Calculated properties

We ran mBEEF on a Sc-on-Lu substitution (Sc_Lu) in tetragonal Lu2Ba2O5 (space group P4/mmm) (1 in 8) and found that its calculated max. energy gap near EF is 2.855 eV and its calculated energy of the lowest unoccupied state relative to the highest occupied state is 2.855 eV.
We ran rVV10 on trigonal PtNiO4 (space group P-3m1) (3 + 3 superlattice) (remark: doubtful: the gap is so narrow that the bands may be inverted) and found that its electron effective mass m* is 1.23 m0.
When SiO2(101) (P41212) deposited on trigonal BaMg2Sb2(0001) is calculated with r2SCAN+rVV10, the work of separation (WoS) is 1.99 J/m2, the minimum atom–atom distance between film and substrate is 1.95 angstrom and the interface dipole potential step ΔV is 2.42 eV.
We ran r2SCAN on tetragonal Ir3NiY2Si4 (space group P-4m2) and found that its Y 4d orbital occupancy per atom is 2.1, its barycentre of the filled part of the Y 4d band referenced to the Fermi energy is -2.93 eV, its Ni 3d orbital occupancy per atom is 8.8, its barycentre of the filled part of the Ni 3d band referenced to the Fermi energy is -2.36 eV, its Ir 5d orbital occupancy per atom is 8.1 and its barycentre of the filled part of the Ir 5d band referenced to the Fermi energy is -3.53 eV.
We ran HSE06 on orthorhombic ScCuBaTe2S (space group Cmcm) and found that its calculated bandgap is 1.02 eV.
When the (10-10) face of hexagonal AlPtTi (space group P63/mmc) (outermost layer PtAl, subsurface 2 Ti) is calculated with r2SCAN, the surface energy γ is 2.25 J/m2.
When CeH2Cl6 (space group C2/c) is calculated with r2SCAN + SOC, the magnitude of the valence-band spin splitting is 0.00 meV, the VB spin-splitting coefficient α is 0.00 eV Å, the conduction-band spin splitting is 0.00 meV and the conduction-band spin-splitting coefficient α is 0.00 eV Å.
When orthorhombic BeCd2Se3 (space group Cmc21) is calculated with QSGW with the vertex, the quasiparticle band gap from QSGW including vertex corrections is 2.97 eV and the minimum direct band gap from QSGW with vertex corrections is 2.97 eV.
We ran r2SCAN on the (101) face of monoclinic Cd2Si2AsP3 (space group C2) and found that its surface energy γ is 0.78 J/m2.
We ran r2SCAN+rVV10 on orthorhombic Pa2K2Se5 (space group Cmce) and found that its mean Bader atomic volume of potassium is 21.4 Å³, its mean Bader atomic volume of protactinium is 20.3 Å³ and its mean Bader atomic volume of selenium is 33.0 Å³.
When monoclinic Mg3BaGeN4 (space group Cm) is calculated with r2SCANh, the electronic contribution to the dielectric constant is 5.27, the minimum optical phonon frequency at q = 0 is 91 1/cm and the highest optical phonon frequency for q → 0 including the nonanalytic term is 787 1/cm.
When orthorhombic AgLaBaSi3 (space group Fmmm) is calculated with r2SCAN, the density of states at the Fermi level is 0.56 per eV per atom.